Calculated properties

Crystal  Space group  Method  Result
barium rhodium arsenide BaRhAs₂  #63  r2SCAN meta-GGA  cell volume (16 atoms) 365.9 Å³
fcc nickel  -  rVV10  cell volume V (4 atoms) 44.27 Å³
hafnium aluminum fluoride HfAl₂F₈  #12  SevenNet-0 (machine-learned potential)  unit-cell volume (22 atoms) 304.0 Å³
strontium zinc phosphide Sr₂ZnP₂  #72  PET-OMat-S (machine-learned potential)  unit cell volume (Z = 4) 507.4 Å³
potassium zirconium tungsten sulfide K₂ZrWS₆  #123  PET-MAD-S 1.6 (machine-learned potential)  cell volume 233.0 Å³; number of atoms in the cell 10
GdYI₅Br  #1  r2SCAN+rVV10  cell volume (8 atoms) 332.4 Å³
strontium hafnate  #74  r2SCAN meta-GGA  cell volume V (20 atoms) 273.6 Å³
cesium hexafluorotantalate  #156  PBE0  conventional cell volume 191.1 Å³; number of atoms in the cell 8; volume per atom 23.89 Å³
molybdenum iron boride MoFeB  #189  DFT (PBEsol)  unit cell volume 91.28 Å³; number of formula units Z 3
ZnNiZrO5  P2/c  r2SCAN+U  cell volume V (32 atoms) 345.9 Å³; volume per atom 10.81 Å³
molybdenum tin sulfide MoSn₂S₆  #148  DFT-LDA  unit-cell volume (hexagonal axes) 548.1 Å³; number of atoms in the cell 27; volume per atom 20.30 Å³
AlB2-type tantalum diboride  #191  DFT (PBEsol)  unit cell volume (Z = 1) 27.08 Å³
cadmium zinc sulfide Cd₃ZnS₄  #156  HISS  cell volume V 189.4 Å³; number of formula units Z 1
yttrium copper selenide YCuSe₂  #12  DFT-LDA  volume of the unit cell 342.7 Å³; number of formula units Z 4; volume per atom 21.42 Å³
Ag3ZnIn3  R-3  r2SCAN meta-GGA  cell volume V (hexagonal axes) 900.9 Å³; number of formula units Z 6
rubidium cerium protactinium oxide Rb₄CePa₃O₁₂  #229  r2SCAN meta-GGA  volume of the conventional unit cell 675.2 Å³; number of atoms in the cell 40
ordered Si₀.₅Sn₀.₂₅Ge₀.₂₅  #157  DFT (PBEsol)  unit cell volume (12 atoms) 286.7 Å³
SrCaBi2O6  R3  rev-vdW-DF2  unit-cell volume (hexagonal axes) 476.4 Å³; number of formula units Z 3
WAl5  P6322  LAK  cell volume (12 atoms) 181.7 Å³
barium strontium hafnium oxide Ba₂SrHf₃O₉  #65  DFT (PBEsol)  unit cell volume (30 atoms) 422.5 Å³; volume per atom 14.08 Å³
cesium silver bromide CsAgBr₃  #12  r2SCAN meta-GGA  conventional cell volume (Z = 4) 668.6 Å³
tin silicide Sn₇Si₃  #44  DFT (PBEsol)  conventional cell volume 478.8 Å³; number of formula units Z 2
tin germanide SnGe  #156  DFT-LDA  cell volume V 89.57 Å³; number of formula units Z 2; volume per atom 22.39 Å³
praseodymium nitride  #225  DFT (PBEsol)  cell volume 123.2 Å³; number of atoms in the cell 8; volume per atom 15.39 Å³